## PbSi2N4 (Cc)
PBE results
conventional cell volume: 339.2 Å³
number of formula units Z: 4

## WS2 (P2_1/c)
GFN1-xTB (tight binding) results
unit-cell volume (Z = 4): 204.7 Å³

## zinc blende AlP
PBEsol results
unit cell volume: 164.2 Å³
number of atoms in the cell: 8

## Zr3Ga (P6_3/mmc)
r2SCAN+rVV10 results
unit cell volume: 163.5 Å³
number of formula units Z: 2
volume per atom: 20.44 Å³

## CaAg4P2 (Cmmm)
PBEsol results
volume of the conventional unit cell (14 atoms): 247.5 Å³
volume per atom: 17.68 Å³

## AlGa3Sb4 (P3m1)
PBE results
volume of the unit cell (8 atoms): 239.8 Å³
volume per atom: 29.97 Å³

## Cu4CdHgSn2Se4Te4 (Amm2)
PET-OMat-S (machine-learned potential) results
volume of the unit cell: 902.3 Å³
number of formula units Z: 2
volume per atom: 28.20 Å³

## S (Cmcm)
SCAN+rVV10 results
unit cell volume: 189.0 Å³
number of atoms in the cell: 8
volume per atom: 23.62 Å³